Calculated properties

We ran AM05 on chalcopyrite silver aluminium sulfide and found that its ΔE relative to Ama2 is -101.0 meV atom⁻¹.